DFT results

When the (0 1 0) face of Y2CuFeO6 [#14] (2 O termination above Y) is calculated with r2SCAN+U, the on-site magnetic moment μ of the outermost Cu atoms is 0.14 μB and the on-site magnetic moment μ of the outermost Fe atoms is 3.66 μB.
When the (1 1 0) face of CsCl-type VRu (VRu termination above VRu) is calculated with r2SCAN meta-GGA, the on-site magnetic moment μ of the outermost V atoms is 1.54 μB.
We ran r2SCAN meta-GGA on the (2 1 0) face of Gd2GeO5 [#62] (3 O termination above 2 O) and found that its on-site magnetic moment μ of the outermost Gd atoms is 6.84 μB.
When the (10-10) face of FeCoAs [#189] (Fe termination above As) is calculated with r2SCAN meta-GGA, the on-site magnetic moment μ of the outermost Fe atoms is 2.88 μB.
We ran r2SCAN meta-GGA on the (1 0 0) face of Gd2Ru2O7 [#227] (a half-occupied layer of Gd2Ru2 termination above O) and found that its on-site magnetic moment μ of the outermost Gd atoms is 6.77 μB and its on-site magnetic moment μ of the outermost Ru atoms is 0.50 μB.
We ran r2SCAN+U on the (1 1 1) face of Ba2NiRhO6 [#225] (a half-occupied layer of Ni termination above BaO3) and found that its on-site magnetic moment μ of the outermost Ni atoms is 1.48 μB and its on-site magnetic moment μ of the outermost Rh atoms is 1.10 μB.
We ran r2SCAN+U on the (1 0 0) face of Ag2VO(P2O7) [#14] (O (out of AgO) termination above Ag (out of AgO) and OP) and found that its on-site magnetic moment μ of the outermost V atoms is 0.76 μB.
We ran r2SCAN+rVV10 on the (1 0 0) face of CsCl-type ThBi (a half-occupied layer of Bi termination above Th) and found that its on-site magnetic moment μ of the outermost Th atoms is 0.38 μB.
When the (1 0 0) face of YbSb2S4 [#62] (S termination above YbS and Sb) is calculated with r2SCAN meta-GGA, the on-site magnetic moment μ of the outermost Yb atoms is 0.52 μB.
We ran r2SCAN meta-GGA on the (1 0 0) face of B2 CoGa [#221] (a half-occupied layer of Ga termination above Co) and found that its on-site magnetic moment μ of the outermost Co atoms is 0.87 μB.
We ran r2SCAN meta-GGA on the (1 3 0) face of Ba3CaIr2O9 [#15] (3 O termination above Ba3CaIr2O3) and found that its on-site magnetic moment μ of the outermost Ir atoms is 0.48 μB.
We ran r2SCAN meta-GGA on the (1 0 0) face of ScFeC2 [#129] (ScFeC2 termination above ScFeC2) and found that its on-site magnetic moment μ of the outermost Fe atoms is 2.78 μB.